Simulation summary

With PBE, we obtain for A15 Nb3Si (Pm-3n) a volume of the unit cell of 133.4 Å³ and a number of formula units Z of 2.
Calculations on Co2AgNi5 (P2, #3) with PET-OMat-S (machine-learned potential) yield a conventional cell volume of 93.14 Å³, a number of formula units Z of 1 and a volume per atom of 11.64 Å³.
Calculations on Ir2CdAl (Cmmm, #65) with PBEsol yield a cell volume V (8 atoms) of 118.3 Å³.
With PW91, we obtain for NbGa3 (I4/mmm) a unit cell volume (8 atoms) of 129.0 Å³.
Calculations on γ-lithium aluminum oxide with PBEsol yield a cell volume V of 167.4 Å³ and a number of atoms in the cell of 16.
Calculations on Cs2AgAuI3Cl3 (Fmm2, #42) with PBE yield a volume of the conventional unit cell (40 atoms) of 1583 Å³.
Calculations on Eu3Pd4As4 (Pmmm, #47) with r2SCAN yield a cell volume V of 228.7 Å³ and a number of formula units Z of 1.
Calculations on Li3AuC4 (R-3m) with r2SCAN yield a cell volume V (hexagonal axes) of 328.3 Å³, a number of atoms in the cell of 24 and a volume per atom of 13.68 Å³.
Calculations on VPd2Pt (P4/mmm) with MACE-MPA-0 (machine-learned potential) yield a cell volume V of 59.92 Å³, a number of atoms in the cell of 4 and a volume per atom of 14.98 Å³.
Calculations on Ba3Al5 (P63/mmc, #194) with r2SCAN yield a unit cell volume (16 atoms) of 469.4 Å³.
With r2SCAN, we obtain for LiCaN (Cmcm, #63) a conventional cell volume of 181.6 Å³ and a number of formula units Z of 4.
Calculations on Pt10SnPb (Pmmm, #47) with r²SCAN+rVV10 yield a unit cell volume (12 atoms) of 192.5 Å³ and a volume per atom of 16.04 Å³.
With HSE06, we obtain for In3GaAs4 (Amm2, #38) a unit cell volume of 456.8 Å³ and a number of formula units Z of 2.
Calculations on chromium (Im-3m, #229) with ADP (force field) yield a volume of the conventional unit cell (2 atoms) of 23.89 Å³ and a volume per atom of 11.94 Å³.
Calculations on MgZnSi2O6 (C2/c, #15) with rigid-ion Morse (force field) yield a cell volume V of 444.3 Å³ and a number of formula units Z of 4.
With LDA, we obtain for Rh10SnPb (C2/m, #12) a unit cell volume of 344.4 Å³, a number of atoms in the cell of 24 and a volume per atom of 14.35 Å³.